crystal  space group  system  method  remark  change in net magnetic moment per vacancy [Bohr magnetons]
Nd5Ni6In11  No. 65  Vac_Ni^0  r²SCAN  4f moments left out  0.00
Co2N  Pnnm  neutral N vacancy  r²SCAN  -  0.00
CaNiSi2O6  C2/c  neutral Ni vacancy  r2SCAN+U  -  4